Task: estimate the r2SCAN meta-GGA result for NbVZn4 [F-43m, #216].
Answer: distance to the convex hull 60 meV/atom, cohesive energy Ec 2.95 eV atom⁻¹, DOS at the Fermi level 0.80 per eV per atom, γ_band 11.22 mJ/(mol K²) and D_calc 7.87 g/cm^3

Task: estimate the r2SCAN meta-GGA result for IrTa2Ti [Ama2, #40].
Answer: distance to the convex hull 0.0 meV/atom, cohesive energy Ec 7.51 eV atom⁻¹, DOS at the Fermi level 0.63 per eV per atom, γ_band 5.96 mJ/(mol K²), D_calc 15.18 g/cm^3 and formation energy with SOC -0.603 eV atom⁻¹

Task: estimate the PBEsol+DMFT result for CRuTi [Pmn21, #31].
Answer: electronic specific-heat coefficient γ 3.378 mJ/(mol K²)

Task: estimate the PBEsol+DMFT result for a (100) film of ZrVSb (about 8 Å thick (on the ordered crystal's own axes), with As for the outermost Sb).
Answer: electronic specific-heat coefficient γ 4.251 mJ/(mol K²)

Q: What does r2SCAN meta-GGA give for In3La5Mg [P63/mcm, #193]?
A: The distance to the convex hull is 40 meV/atom, the cohesive energy Ec is 3.64 eV atom⁻¹, the DOS at the Fermi level is 0.72 per eV per atom, the γ_band is 15.30 mJ/(mol K²) and the D_calc is 6.12 g/cm^3.

Q: What does r2SCAN meta-GGA give for As3Ca2Zn2 [C2/m, #12]?
A: The Cv (T = 50 K) is 55.3 J/(mol K), the Cv (T = 100 K) is 119.0 J/(mol K), the Cv (T = 200 K) is 156.8 J/(mol K), the Cv (T = 298 K) is 166.6 J/(mol K), the Cv (T = 600 K) is 172.2 J/(mol K) and the Cv (T = 1000 K) is 173.6 J/(mol K).

Q: What does r2SCAN meta-GGA give for CHgNbZr [P-3m1, #164]?
A: The distance to the convex hull is 42 meV/atom, the cohesive energy Ec is 5.60 eV atom⁻¹, the DOS at the Fermi level is 0.36 per eV per atom, the γ_band is 3.44 mJ/(mol K²), the D_calc is 9.73 g/cm^3 and the formation energy with SOC is -0.583 eV atom⁻¹.

Q: What does r2SCAN meta-GGA give for AlPd2Sc [P4/mmm, #123]?
A: The distance to the convex hull is 77 meV/atom, the cohesive energy Ec is 4.84 eV atom⁻¹, the DOS at the Fermi level is 0.48 per eV per atom, the γ_band is 4.48 mJ/(mol K²) and the D_calc is 7.37 g/cm^3.

Task: estimate the r2SCAN meta-GGA result for Ti2TaPb [P4/mmm].
Answer: lowest optical phonon frequency at Γ (imaginary shown as negative) 100.7 cm-1, average linear CTE at 300 K 9.022 ×10⁻⁶ K⁻¹, Grüneisen parameter at 300 K 1.657, Cp(300 K) 97.44 J/(mol K) and entropy S at T = 298.15 K 139.00 J/(mol K)

Task: estimate the PBEsol+DMFT result for Sc2FeRu3C2P2 [Cm].
Answer: electronic specific-heat coefficient γ 10.35 mJ/(mol K²)

Q: What does r2SCAN meta-GGA give for Au5Cr [Amm2, #38]?
A: The distance to the convex hull is 38 meV/atom, the cohesive energy Ec is 3.46 eV atom⁻¹, the DOS at the Fermi level is 0.29 per eV per atom, the γ_band is 4.08 mJ/(mol K²), the D_calc is 16.63 g/cm^3 and the formation energy with SOC is -0.034 eV atom⁻¹.

Task: estimate the r2SCAN meta-GGA result for Co4NiPt2Rh2 [C2/m, #12].
Answer: distance to the convex hull 47 meV/atom, cohesive energy Ec 5.14 eV atom⁻¹, DOS at the Fermi level 0.74 per eV per atom, γ_band 15.66 mJ/(mol K²), D_calc 12.88 g/cm^3 and formation energy with SOC -0.042 eV atom⁻¹

Q: What does r2SCAN meta-GGA give for C2RhTa4 [Cmcm, #63]?
A: The distance to the convex hull is 74 meV/atom, the cohesive energy Ec is 8.12 eV atom⁻¹, the DOS at the Fermi level is 0.46 per eV per atom, the γ_band is 7.56 mJ/(mol K²), the D_calc is 14.64 g/cm^3 and the formation energy with SOC is -0.621 eV atom⁻¹.

Q: What does r²SCAN+rVV10 give for C2H8B2F6LiNO [Cmcm, #63]?
A: The Cv (T = 50 K) is 46 J/(mol K), the Cv (T = 100 K) is 105 J/(mol K), the Cv (T = 200 K) is 193 J/(mol K), the Cv (T = 298 K) is 252 J/(mol K), the Cv (T = 600 K) is 361 J/(mol K) and the Cv (T = 1000 K) is 426 J/(mol K).

Q: What does PBEsol+DMFT give for the (100) surface plane of Ag2Pd6Pt [C2/m, #12] (4.1 Å slab)?
A: The electronic specific-heat coefficient γ is 37.008 mJ/(mol K²).

Q: What does r2SCAN meta-GGA give for Cu3RuSc4 [P4/mmm, #123]?
A: The distance to the convex hull is 1 meV/atom, the cohesive energy Ec is 4.64 eV atom⁻¹, the DOS at the Fermi level is 0.64 per eV per atom, the γ_band is 12.08 mJ/(mol K²) and the D_calc is 5.82 g/cm^3.

Q: What does PBEsol+DMFT give for Pd7Zn [Fm-3m, #225]?
A: The electronic specific-heat coefficient γ is 28.400 mJ/(mol K²).

Task: estimate the r2SCAN meta-GGA result for Hf4Fe4Ge7 [I4/mmm].
Answer: distance to the convex hull 10 meV/atom, cohesive energy Ec 5.19 eV atom⁻¹, DOS at the Fermi level 0.43 per eV per atom, γ_band 15.3 mJ/(mol K²), D_calc 10.43 g/cm^3 and formation energy with SOC -0.436 eV atom⁻¹

Q: What does PBEsol+DMFT give for Ga2NNi6 [Fm-3m, #225]?
A: The electronic specific-heat coefficient γ is 13.410 mJ/(mol K²).

Q: What does PBEsol+DMFT give for BFe [Cmcm, #63]?
A: The electronic specific-heat coefficient γ is 29.00 mJ/(mol K²).
In experiments on BFe (Pnma), the Sommerfeld coefficient is 10.33 mJ/(mol K²).

Q: What does PBEsol+DMFT give for Ti6N [P-31m]?
A: The electronic specific-heat coefficient γ is 19.306 mJ/(mol K²).

Task: estimate the PBEsol+DMFT result for the (100) surface plane of C3FeLa3 [Cmcm, #63] (8.6 Å slab).
Answer: electronic specific-heat coefficient γ 34.090 mJ/(mol K²)

Q: What does r2SCAN meta-GGA give for CIr2NV4 [P-3m1, #164]?
A: The distance to the convex hull is 25 meV/atom, the cohesive energy Ec is 6.45 eV atom⁻¹, the DOS at the Fermi level is 0.52 per eV per atom, the γ_band is 9.76 mJ/(mol K²), the D_calc is 11.29 g/cm^3 and the formation energy with SOC is -0.782 eV atom⁻¹.

Q: What does r2SCAN meta-GGA give for AuBa2N2 [C2/c, #15]?
A: The Cv (T = 50 K) is 54.5 J/(mol K), the Cv (T = 100 K) is 79.5 J/(mol K), the Cv (T = 200 K) is 101.5 J/(mol K), the Cv (T = 298 K) is 109.5 J/(mol K), the Cv (T = 600 K) is 118.5 J/(mol K) and the Cv (T = 1000 K) is 122.0 J/(mol K).